- SnGeS₂Se₂ (space group Cm): PET-MAD-S 1.6+D3(BJ) (machine-learned potential) unit-cell volume 549.9 Å³, number of formula units Z 4
- Ba₂UMnO₆ (barium uranium manganese oxide) (space group Fm3̄m): PBEsol unit-cell volume 584.1 Å³, number of formula units Z 4
- Ta₂NbCN₂ (space group Amm2): PET-MAD-S 1.6 (machine-learned potential) volume of the conventional unit cell (Z = 2) 139.6 Å³, volume per atom 11.63 Å³
- brannerite-type zinc metavanadate: r2SCAN unit cell volume 197.3 Å³, number of formula units Z 2
- Y3Pt (space group Pnma): r2SCAN unit cell volume 448.6 Å³, number of formula units Z 4, volume per atom 28.04 Å³
- NaSbN₂ (space group I4̄2d): r²SCAN+rVV10 unit cell volume 242.9 Å³, number of formula units Z 4, volume per atom 15.18 Å³
- TaWSe₄ (tantalum tungsten selenide) (space group P3̄m1): PBE+D3(BJ) unit cell volume (Z = 2) 247.5 Å³
- intermetallic HfNi₄Be₄ (space group P4₂/nmc): r2SCAN cell volume V (18 atoms) 190.1 Å³
- Sn₂GeC₃N₈ (space group Pm): LDA cell volume (Z = 1) 134.5 Å³
- CuSbF2Br2 (space group Pmn21): SevenNet-l3i5+D3(BJ) (machine-learned potential) cell volume V 236.3 Å³, number of formula units Z 2
- LiTaN₂ (lithium tantalum nitride) (space group I4̄2d): MS-B86bl unit cell volume 214.1 Å³, number of formula units Z 4
- intermetallic Lu₂ScIn₉ (space group P3̄m1): PBE cell volume V (12 atoms) 290.4 Å³